Calculated properties

PBEsol predicts that LaSbSc₂O₆ (space group R32, #155) has a unit cell volume (hexagonal axes, Z = 3) of 386.1 Å³.
PET-MAD-S 1.6+D3(BJ) (machine-learned potential) gives AgLi₂NaI₄ (space group I4̄2m, #121) a unit cell volume (Z = 2) of 556.2 Å³.
r2SCAN gives Zn₄AuCu₂Pt (space group Pmm2, #25) a unit cell volume (Z = 1) of 110.0 Å³.
CHGNet 0.3.0 (machine-learned potential) gives YB6 (space group Pm-3m) a unit cell volume (Z = 1) of 69.04 Å³ and a volume per atom of 9.862 Å³.
rVV10 gives H₂Cd₂O₃ (space group P3̄m1, #164) a unit cell volume of 80.45 Å³ and a number of atoms in the cell of 7.
HSE06 predicts that Al₁₁Lu₅Cs₁₆O₃₂ (space group P1, #1) has a unit cell volume (64 atoms) of 1195 Å³.
r2SCAN gives RaBaCu4O4 (space group I-4m2) a unit cell volume (20 atoms) of 339.6 Å³.
r2SCAN predicts that Bi₆Ca₄O₁₃ (space group Amm2, #38) has a unit cell volume of 749.8 Å³, a number of atoms in the cell of 46 and a volume per atom of 16.30 Å³.
LDA predicts that Mg3HgF8 (space group Pmmm) has a unit cell volume of 147.3 Å³ and a number of atoms in the cell of 12.
LDA predicts that 1T-TiSe₂ has a unit cell volume (3 atoms) of 59.52 Å³.
vdW-DF-cx predicts that CoLuBN (space group P4/nmm, #129) has a unit cell volume (Z = 2) of 85.07 Å³ and a volume per atom of 10.63 Å³.
revPBE predicts that antifluorite Li₂Te has a unit cell volume of 287.5 Å³ and a number of formula units Z of 4.
PBE gives Al₂GaInO₆ (space group R3, #146) a unit cell volume (hexagonal axes) of 300.3 Å³, a number of formula units Z of 3 and a volume per atom of 10.01 Å³.
MACE-MPA-0 (a learned potential that was trained on PBE), at its own relaxed structure and not DFT's gives Au₂Zr (space group I4/mmm, #139) a unit cell volume of 115.3 Å³ and a number of atoms in the cell of 6.
r2SCAN+rVV10 predicts that MgSr₂Te₃ (space group Pnma, #62) has a unit cell volume of 810.2 Å³ and a number of formula units Z of 4.
revPBE+D3(BJ) predicts that GaN has a unit cell volume (Z = 2) of 46.26 Å³.
r2SCAN predicts that Pb₄Sr₂Te₃Se₃ (space group C2/m, #12) has a unit cell volume of 793.1 Å³ and a number of atoms in the cell of 24.
SevenNet-0 (machine-learned potential) gives TaGe (space group Fm-3m) a unit cell volume (Z = 4) of 139.0 Å³ and a volume per atom of 17.37 Å³.
PBE predicts that KSb2 (space group Fd-3m) has a unit cell volume of 781.0 Å³ and a number of formula units Z of 8.
r2SCAN gives pyrite PtN₂ a unit cell volume of 112.0 Å³ and a number of atoms in the cell of 12.
MACE-MPA-0 (machine-learned potential) predicts that USbTe (space group P4/nmm, #129) has a unit cell volume of 168.3 Å³ and a number of formula units Z of 2.
PET-OMAD-S (machine-learned potential) gives defect chalcopyrite ZnGa2S4 (space group I-4) a unit cell volume of 285.7 Å³ and a number of atoms in the cell of 14.
SevenNet-l3i5 (machine-learned potential) predicts that Cu3FePdNi3 (space group P4mm) has a unit cell volume (Z = 1) of 95.24 Å³.
PBEsol gives YGdO₄ (space group Cm, #8) a unit cell volume (Z = 2) of 154.6 Å³ and a volume per atom of 12.88 Å³.
PET-OMAD-S (machine-learned potential) gives HfCu (space group Pm-3m) a unit cell volume of 32.70 Å³ and a number of formula units Z of 1.
PBEsol+D3(BJ) predicts that BeHgPbSe4 (space group I-4) has a unit cell volume (14 atoms) of 347.9 Å³ and a volume per atom of 24.85 Å³.
PET-OMAD-S (machine-learned potential) gives InAlSSe₂ (space group Cc, #9) a unit cell volume of 517.2 Å³ and a number of formula units Z of 4.
HSE06 gives Ga₃Sc₄Si₅ (space group Cm, #8) a unit cell volume (Z = 2) of 414.6 Å³ and a volume per atom of 17.27 Å³.
r2SCAN+rVV10 gives SrS₂ (space group C2/c, #15) a unit cell volume of 302.8 Å³ and a number of atoms in the cell of 12.
r2SCAN+rVV10 predicts that alpha-W₂HfO₈ has a unit cell volume (44 atoms) of 765.2 Å³.
MS1 predicts that Sr2PdPtH8 (space group C2/m) has a unit cell volume of 302.6 Å³ and a number of atoms in the cell of 24.
r2SCAN predicts that MnCa₂O₄ (space group I4/mmm, #139) (remark: not the ground state) has a unit cell volume (Z = 2) of 161.2 Å³.